Simulation summary

β-Y₂Si₂O₇ was studied in DFT (r2SCAN), where its unit cell volume equals 287.0 Å³, its number of atoms in the cell equals 22 and its volume per atom equals 13.04 Å³.
Within DFT (r2SCAN), EuAuZn₂Ge [Fmm2] is found to have a unit cell volume (Z = 4) of 396.6 Å³ and a volume per atom of 19.83 Å³.
Within r2SCAN+rVV10, CmPS₃ [P-1] is found to have a unit cell volume (20 atoms) of 493.4 Å³.
GeBO3 [R-3] was studied in hybrid DFT (HSE06), where its unit cell volume (hexagonal axes, Z = 6) equals 298.5 Å³ and its volume per atom equals 9.950 Å³.